First-principles data

- Bi<sub>2</sub>MgSnO<sub>6</sub> (space group #146), p-type carriers: HSE06 + spin-orbit coupling Seebeck coefficient at 300 K (doping 1e+18 per cm³) 722 μV/K, Seebeck coefficient at 300 K (doping 1e+19 per cm³) 524 μV/K, Seebeck coefficient at 300 K (doping 1e+20 per cm³) 326 μV/K, Seebeck coefficient at 300 K (doping 1e+21 per cm³) 138 μV/K
- PbLi₂SiS₄ (space group No. 121): r²SCAN field gradient Vzz (Li) 0.181 ×10²¹ V/m², field gradient's asymmetry (Li) 0.00, quadrupole coupling size (Li) 0.176 MHz, highest NQR line (Li) 0.088 MHz, field gradient Vzz (Pb) 1.61 ×10²¹ V/m², field gradient's asymmetry (Pb) 0.00
- SiO<sub>2</sub>(100) (P4<sub>1</sub>2<sub>1</sub>2) on a Ba<sub>2</sub>BiSbO<sub>6</sub>(11-20) substrate: r2SCAN+rVV10 shortest distance across 1.61 Å
- Ba2CuAl (space group R3m): r²SCAN resistivity times mean free path, ρλ (in the basal plane) 35.70 10⁻¹⁶ Ω m², resistivity times mean free path, ρλ (along c) 81.36 10⁻¹⁶ Ω m²